DFT results

Calculations on BaGeSe₃ [P2₁/c] with r2SCAN+rVV10 yield an average Bader charge of Ba of 1.51 e, an average Bader charge of Ge of 0.98 e and an average Bader charge of Se of -0.83 e.

Calculations on C₂₂H₁₄O₃ [Cc] with r2SCAN+rVV10 yield an average Bader charge of C of 0.11 e and an average Bader charge of O of -1.18 e.

With r2SCAN, we obtain for CoMn [Imma] an average Bader charge of Mn of 0.40 e and an average Bader charge of Co of -0.40 e.

Calculations on MgPd2Sb [Fm-3m] with r2SCAN yield an average Bader charge of Mg of 1.62 e, an average Bader charge of Pd of -0.82 e and an average Bader charge of Sb of 0.03 e.

Calculations on NpYTl₂Se₄ [P2/m] with r2SCAN+rVV10 yield an average Bader charge of Tl of 0.57 e, an average Bader charge of Y of 1.95 e, an average Bader charge of Np of 1.77 e and an average Bader charge of Se of -1.21 e.

With r2SCAN+U, we obtain for Li5PuO6 [C2/m] an average Bader charge of Li of 0.90 e, an average Bader charge of Pu of 2.68 e and an average Bader charge of O of -1.20 e.

Calculations on Ca₈H₂As₄O [I4/mmm] with r2SCAN yield an average Bader charge of Ca of 1.42 e, an average Bader charge of H of -0.78 e, an average Bader charge of As of -2.07 e and an average Bader charge of O of -1.53 e.

Calculations on SnRuY [Pnma] with r2SCAN yield an average Bader charge of Y of 1.62 e, an average Bader charge of Ru of -1.40 e and an average Bader charge of Sn of -0.23 e.

With r2SCAN, we obtain for AlNb₃Ta₂ [Cmmm] an average Bader charge of Ta of -0.10 e, an average Bader charge of Nb of 0.12 e and an average Bader charge of Al of -0.18 e.

With r2SCAN+rVV10, we obtain for C₆H₇N₂NaO₆ [P-1] an average Bader charge of Na of 0.89 e, an average Bader charge of C of 0.98 e, an average Bader charge of O of -1.27 e, an average Bader charge of N of -1.29 e and an average Bader charge of H of 0.49 e.

With r2SCAN, we obtain for Ca3In2P4 [Pnnm] an average Bader charge of Ca of 1.46 e, an average Bader charge of In of 0.83 e and an average Bader charge of P of -1.51 e.

Calculations on Cs2SrP4O12 [I-4] with r2SCAN yield an average Bader charge of Cs of 0.91 e, an average Bader charge of Sr of 1.75 e, an average Bader charge of P of 3.85 e and an average Bader charge of O of -1.58 e.